| Compound | Symmetry | Case | Method | Remark | Result |
|---|---|---|---|---|---|
| Co2GaGe | Fm-3m | - | DFT-r2SCAN | - | mean density of states in a window of roughly ±0.4 eV centred on E_F 0.342 states/eV per atom; spin polarization near E_F 19.75 %; largest atomic spin magnetic moment 0.793 Bohr magnetons |
| NbWZn4 | F-43m | - | DFT-r2SCAN | - | heat of formation -0.09 eV/atom |
| ZrSn2Br8 | C2/m | - | r2SCAN+rVV10 | - | principal component of the electric field gradient at the zirconium site -8.78 ×10²¹ V/m²; Zr quadrupolar asymmetry parameter η_Q 0.26; magnitude of the Zr quadrupole coupling constant 37.4 MHz; frequency of the uppermost Zr NQR line 11.1 MHz; principal component of the electric field gradient at the tin site -13.1 ×10²¹ V/m²; Sn quadrupolar asymmetry parameter η_Q 0.88 |
| CaB8O11(OH)4 | P21 | - | DFT-r2SCAN | - | electron band mass 0.66 m0 |
| amorphous SiO2/largely crystalline HfO2 stack with an Gd–Ta oxide layer, 50% Gd and 50% Ta | - | - | DFT-r2SCAN | a learned potential made the glass | ΔV_T -0.164 V; added thickness 3.010 angstrom; relative energy per cation (crystalline oxide = 0) -0.075 eV |
| B3 beryllium sulphide | - | - | DFT-r2SCAN | - | bulk modulus divided by modulus of rigidity 1.39; longitudinal elastic wave velocity (v_l) 8.98 km s⁻¹; shear sound velocity 5.44 km s⁻¹; mean sound speed 6.01 km s⁻¹; Debye characteristic temperature 736 K; κ_min 1.9 W/(m K) |
| Cu2ZnSnSe4 | I-42m | - | r2SCAN+SOC | The undoped crystal's own electrons and holes change the coefficient by 10 μV/K or more up to 10¹⁹ per cm³ at 300 K, up to 10²⁰ at 600 K and up to 10²⁰ at 900 K, and the second set's often at heavier doping and lower temperature too. Those values, of which some even have their sign reversed, hang on the gap, and on giving electrons and holes the same relaxation time. r2SCAN usually makes a gap too narrow. HSE06 gives these bands a gap of 0.57 eV | Seebeck coefficient along a at zero doping and T = 300 K -61 μV K⁻¹; Seebeck coefficient along a at zero doping and T = 600 K -72 μV K⁻¹; Seebeck coefficient along a at zero doping and T = 900 K -68 μV K⁻¹; Seebeck coefficient along c at zero doping and T = 300 K -69 μV K⁻¹; Seebeck coefficient along c at zero doping and T = 600 K -61 μV K⁻¹; Seebeck coefficient along c at zero doping and T = 900 K -32 μV K⁻¹ |
| Ca4As2S | I-42d | - | DFT-r2SCAN | - | maximum Pockels coefficient r_max 1.37 pm/V; maximum n³r 26.5 pm/V; max. EO figure of merit n³r/ε_r (ε_r parallel to the field) 1.43 pm/V |
| La2IrPd3Ga4 | P-4m2 | - | DFT-r2SCAN | metallic, and in good metals electrons carry most of the heat | bulk modulus divided by modulus of rigidity 4.15; longitudinal elastic wave velocity (v_l) 4.07 km s⁻¹; shear sound velocity 1.74 km s⁻¹; mean sound speed 1.96 km s⁻¹; Debye characteristic temperature 218 K; κ_min 0.58 W/(m K) |
| Ca4BiNSe | Cmcm | - | r2SCAN+rVV10 shifted to the HSE06 gap | - | refractive index n (λ → ∞) 2.66; electronic dielectric constant 7.06; refractive index n (λ = 589 nm) 3.12; static electronic birefringence 0.078; birefringence at 589 nm 0.223; direct-transition absorption onset at α = 1 × 10⁴ cm⁻¹ 1.83 eV |
| Mg2TaPt9 | P4/mmm | - | DFT-r2SCAN | - | bulk modulus K 226 GPa |
| Cs3PdH5 | P4/mbm | holes | HSE06+SOC | - | Seebeck coefficient (1e+18 cm⁻³ doping, 600 K) 547 μV K⁻¹; Seebeck coefficient (1e+19 cm⁻³ doping, 600 K) 351 μV K⁻¹; Seebeck coefficient (1e+20 cm⁻³ doping, 600 K) 167 μV K⁻¹; Seebeck coefficient (1e+21 cm⁻³ doping, 600 K) 59 μV K⁻¹ |
| bilayer Ti2PSe2 | - | - | r2SCAN+rVV10 | this method failed a lab check: work of separation | work of separation W_sep 0.383 J/m² |
| Ag3Te2 | Ibam | - | DFT-r2SCAN | - | Fermi-level DOS projected onto Ag 4d orbitals (per eV per Ag atom) 0.13; Fermi-level DOS projected onto Te 5s orbitals (per eV per Te atom) 0.010; Fermi-level DOS projected onto Te 5p orbitals (per eV per Te atom) 0.81 |
| SrBiSbO6 | P-31c | at 300 K | DFT-r2SCAN | - | κ_L 6.7 W/(m K); isotope-pure lattice thermal conductivity (LTC) 6.7 W/(m K); lattice thermal conductivity including grain-boundary scattering (100 nm grains) 4.2 W/(m K); phononic thermal diffusivity 3.2 mm²/s; isochoric volumetric heat capacity 2.10 MJ/(m³ K); heat-capacity-weighted phonon–phonon linewidth in per cent of frequency 1.2 |
| rubidium zirconium phosphate | R-3c | - | DFT-r2SCAN | - | conduction-band density-of-states effective mass 7.1 m0; 300 K effective density of conduction-band states N_C 4.7e+20 cm⁻³; CB1–CB2 separation 0.00 eV; hole effective mass 3.0 m0; density of states effective mass of holes 2.9 m0; valence-band effective DOS at 300 K 1.3e+20 cm⁻³ |
| (HPOCl3)(AsF6) | Pnma | - | r2SCAN+rVV10 | - | principal component of the electric field gradient at the hydrogen site 2.43 ×10²¹ V/m²; H quadrupolar asymmetry parameter η_Q 0.14; magnitude of the H quadrupole coupling constant 0.168 MHz; frequency of the uppermost H NQR line 0.131 MHz; principal component of the electric field gradient at the arsenic site 3.14 ×10²¹ V/m²; As quadrupolar asymmetry parameter η_Q 0.15 |
| HfTiC | C2/m | - | DFT-r2SCAN | - | absorptive part of the interband relative permittivity at 3 eV 9.6; absorptive part of the interband relative permittivity at 5 eV 9.6 |
| Sr4IrO6 | R-3c | Pb_Ir defect, 1 in 4 | DFT-HSE06 | doubtful | theoretical max. energy gap near E_F 1.091 eV |
| SmPd2Ga2 | I4/mmm | - | DFT-r2SCAN | - | electron-phonon resistivity at 300 K 24.0 μΩ·cm |
| Tl5At2F3 | C2/m | - | r2SCAN+rVV10 | - | atomic volume 28.3 A^3/atom |
| Bi2O3(SeO4) | P1 | - | DFT-r2SCAN | - | 2p orbital population per O atom (occupied states) 4.8; centre of gravity of the occupied O 2p states with respect to the top of the valence band -2.63 eV |
| Rb2AgNbS4 | Fddd | Ba on Rb's site | r2SCAN+rVV10 with HSE06 band edges | further charges may be stable | (+/0) charge transition level above the VBM 2.29 eV; (+/0) charge transition level below the CBM 0.84 eV |
| barium cyanate | R-3c | at 300 K | DFT-r2SCAN | - | cubic force at classical thermal amplitudes (% of harmonic) 11; four-phonon share of heat-carrying phonon scattering in per cent 20; wave-like tunneling share of κ_L in percent 16 |
| Fe4O3F5 | Imm2 | - | r2SCAN+U shifted to the HSE06 gap | - | theoretical offset of the absorption onset above the band gap 0.01 eV; direct-transition absorption onset at α = 10 × 10⁴ cm⁻¹ 1.58 eV; 589 nm absorption coefficient due to k-conserving transitions 0.10 per μm; theoretical maximum power conversion efficiency of a 0.5 μm thick solar cell from direct absorption 15.2 % |
| Cu2ZnBr4 | I-42m | - | r2SCAN+D3(BJ) | - | harmonic mean of the directional hole effective masses 1.131 m0 |
| magnesium sulphide | R3m | N_S defect, site 3a at 0 0 0.08 | DFT-HSE06 | - | (3+/2+) charge transition level above the VBM 0.41 eV; (3+/2+) charge transition level below the CBM 4.13 eV; (0/-) charge transition level above the VBM 1.33 eV; (0/-) charge transition level below the CBM 3.20 eV |
| Na2NpO2F4 | C2/m | - | DFT-r2SCAN | - | Np–O nearest-neighbor distance 1.79 angstrom; Np–F nearest-neighbor distance 2.20 angstrom; Na–O nearest-neighbor distance 2.35 angstrom |
| CaAg3Ti4O12 | Im-3 | - | DFT-r2SCAN | - | heat of formation -2.38 eV/atom |
| Tl3PuSb2Se6 | C2/m | - | r2SCAN+rVV10 | - | average Bader volume of Tl 30.5 Å3; average Bader volume of Pu 21.9 Å3; average Bader volume of Sb 22.4 Å3; average Bader volume of Se 31.3 Å3 |
| Ga7AlSiAs7 | P1 | far pair | MACE-MPA-0 (machine-learned potential) | doubtful: the cells may differ in a second way, such as a distortion that only some of them made, so their differences needn't come from the stated change | pairwise interaction energy ΔE_int (positive = repulsive) 0.167 eV |
| Ca3Mg7Zn4 | C2/m | - | DFT-r2SCAN | - | atomic volume 23.3 A^3/atom |